Simulation summary

MgBe3Po2Te2 in Pmm2 was studied in r2SCAN+rVV10, where its unit cell volume (8 atoms) equals 209.5 Å³.
Within GGA-PBE, ordered AgGa0.5Al0.5S2 in Fmm2 is found to have a unit cell volume of 702.4 Å³ and a number of atoms in the cell of 32.
spinel Al2HgS4 was studied in r2SCAN+rVV10, where its unit cell volume (Z = 8) equals 1088 Å³.
KPO2F2 in Pnma was studied in r2SCAN meta-GGA, where its unit cell volume (Z = 4) equals 369.8 Å³.
Within SevenNet-0 (machine-learned potential), GeSe2 in P3_121 is found to have a unit cell volume (9 atoms) of 254.3 Å³.
Within r2SCAN+rVV10, ScWAs3 in P21/m is found to have a unit cell volume (Z = 16) of 1489 Å³.
CaLa23V7BO48 in Pm was studied in HSE06 hybrid DFT, where its unit cell volume (80 atoms) equals 1261 Å³ and its volume per atom equals 15.76 Å³.
HfZrO4 in P21 was studied in PET-MAD-S 1.6+D3(BJ) (machine-learned potential), where its unit cell volume (12 atoms) equals 139.1 Å³.
Within r2SCAN meta-GGA, ScTiTaMoC4 in P63mc is found to have a unit cell volume (Z = 2) of 173.8 Å³ and a volume per atom of 10.86 Å³.
BiInMg in F-43m was studied in TM, where its unit cell volume (12 atoms) equals 339.7 Å³.
Al4NiSn in P4/mmm was studied in r2SCAN meta-GGA, where its unit cell volume (6 atoms) equals 110.3 Å³.
Within r2SCAN+D3(BJ), BBrClI in P2_1/m is found to have a unit cell volume (8 atoms) of 262.3 Å³.
Ge7Si in P-43m was studied in GFN1-xTB (tight binding), where its unit cell volume equals 192.1 Å³ and its number of formula units Z equals 1.
Within r2SCAN+rVV10, Te2VZn in C2 is found to have a unit cell volume of 472.8 Å³ and a number of atoms in the cell of 16.
MgSe4SnSr in Fdd2 was studied in r2SCAN+rVV10, where its unit cell volume (224 atoms) equals 6411 Å³ and its volume per atom equals 28.62 Å³.
KMnOSe in P4/nmm was studied in PET-OMat-S (machine-learned potential) (remark: not the ground state), where its unit cell volume equals 190.2 Å³ and its number of atoms in the cell equals 8.
Within GGA-PBEsol, B2MgO6Zr in R-3 is found to have a unit cell volume (hexagonal axes, 30 atoms) of 295.7 Å³ and a volume per atom of 9.857 Å³.
Within r2SCAN meta-GGA, Li2Sr in Fd-3m is found to have a unit cell volume (Z = 8) of 799.3 Å³.
Within r2SCAN meta-GGA, AgAu3Cs4 in Im-3m is found to have a unit cell volume of 639.7 Å³, a number of atoms in the cell of 16 and a volume per atom of 39.98 Å³.
Within PET-OMat-S+D3(BJ) (machine-learned potential), AuGaGeSe4 in I-4 is found to have a unit cell volume of 341.2 Å³ and a number of formula units Z of 2.
Ag2MgO4Si in I-4 was studied in PET-MAD-S 1.6 (machine-learned potential), where its unit cell volume equals 208.5 Å³, its number of atoms in the cell equals 16 and its volume per atom equals 13.03 Å³.
MoReS4 in P-6m2 was studied in PBE+D3(BJ), where its unit cell volume (6 atoms) equals 102.0 Å³.
Within GGA-PBE, CrO4Sr in I4_1/a is found to have a unit cell volume of 343.9 Å³, a number of formula units Z of 4 and a volume per atom of 14.33 Å³.
Within DFT-LDA, OZn in P4/mmm is found to have a unit cell volume of 26.35 Å³, a number of atoms in the cell of 2 and a volume per atom of 13.18 Å³.